DFT results

MoRuGe2 (P21) | DFT (PBEsol) | unit cell volume (8 atoms): 116.5 Å³ | volume per atom: 14.56 Å³
RhSrSb (#14) | r2SCAN+rVV10 | unit cell volume: 307.4 Å³ | number of atoms in the cell: 12
C$_{27}$H$_{20}$OSe$_{2}$ (#2) | rVV10 | cell volume V: 1045 Å³ | number of atoms in the cell: 100 | volume per atom: 10.45 Å³
Al$_{3}$RhWTi (#38) | HSE06 hybrid DFT | unit cell volume: 177.2 Å³ | number of atoms in the cell: 12
NbC (#194) | r2SCAN meta-GGA | volume of the conventional unit cell: 45.70 Å³ | number of atoms in the cell: 4 | volume per atom: 11.42 Å³
RbZn2Cl5 (C2) | WC | unit-cell volume (Z = 2): 425.5 Å³
Pd$_{3}$V$_{2}$ (#63) | MEAM (force field) | conventional cell volume (20 atoms): 288.2 Å³
GaOI (#129) | r2SCAN+D4 | unit cell volume (6 atoms): 133.6 Å³
Cu$_{3}$Te$_{2}$ (#99) | r2SCAN meta-GGA | conventional cell volume: 98.05 Å³ | number of atoms in the cell: 5
FeB-type HfSi (Pnma) | PET-MAD-S 1.6 (machine-learned potential) | unit cell volume: 135.5 Å³ | number of atoms in the cell: 8
Al$_{3}$BSb$_{2}$As$_{2}$ (#25) | SCAN | cell volume V (8 atoms): 185.8 Å³ | volume per atom: 23.23 Å³
Sn$_{2}$CoO$_{6}$ (#18) | r2SCAN+U+rVV10 | volume of the conventional unit cell: 799.9 Å³ | number of atoms in the cell: 72
Cu$_{2}$Li (#191) | PBE+D3(BJ) | cell volume: 36.05 Å³ | number of atoms in the cell: 3
Co$_{2}$Ru (#38) | MS2 (remark: doubtful: the cell isn't fully relaxed) | unit cell volume: 143.4 Å³ | number of atoms in the cell: 12
orthorhombic MoCs$_{2}$O$_{4}$ | r2SCANh | volume of the conventional unit cell: 647.1 Å³ | number of atoms in the cell: 28
WSnO$_{5}$ (#107) | DFT (PBE) | unit cell volume (Z = 2): 267.7 Å³
AcBiBa$_{2}$O$_{6}$ (#225) | r2SCAN meta-GGA | unit-cell volume: 722.8 Å³ | number of atoms in the cell: 40
YScAlN3 (P3m1) | DFT (PBEsol) | cell volume: 67.43 Å³ | number of formula units Z: 1
In$_{3}$Li$_{2}$ (#83) | r2SCAN meta-GGA | cell volume V (10 atoms): 211.9 Å³
polar orthorhombic HfO$_{2}$ (#29) | RPBE | cell volume V (Z = 4): 138.3 Å³ | volume per atom: 11.52 Å³
Cu$_{5}$Co$_{3}$ (#123) | SCAN+rVV10 | unit-cell volume (Z = 1): 87.84 Å³
Al$_{3}$Ta$_{3}$C$_{5}$ (#194) | DFT (PBE) | unit cell volume (22 atoms): 247.4 Å³ | volume per atom: 11.25 Å³
LuYGa6 (P63/mmc) | r2SCAN meta-GGA | unit cell volume (16 atoms): 297.4 Å³
AlCuNiNb (#186) | rVV10 | cell volume V: 114.4 Å³ | number of atoms in the cell: 8